AuCuSn2 [Imm2] | PET-OMat-S (machine-learned potential) | volume of the conventional unit cell (Z = 4): 347.2 Å³ | volume per atom: 21.70 Å³
ScCr2Zn [P4/nmm] | r²SCAN | volume of the conventional unit cell (16 atoms): 253.9 Å³ | volume per atom: 15.87 Å³
BGaAs2 [P-4m2] | PBE | volume of the conventional unit cell: 74.42 Å³ | number of formula units Z: 1 | volume per atom: 18.60 Å³
Ca4Cu3Ge [Pmm2] | r²SCAN | volume of the conventional unit cell (Z = 1): 193.3 Å³
Cs2NaInBr4 [P2/m] | SevenNet-l3i5 (machine-learned potential) | volume of the conventional unit cell (8 atoms): 331.8 Å³ | volume per atom: 41.47 Å³
PbFI [P4/nmm] | PBE | volume of the conventional unit cell (Z = 2): 178.1 Å³
SnGeSi6 [Cm] | HSE06 | volume of the conventional unit cell: 351.8 Å³ | number of formula units Z: 2
Tm2Mn12InSn11 [P-6m2] | PBE | volume of the conventional unit cell (Z = 1): 461.2 Å³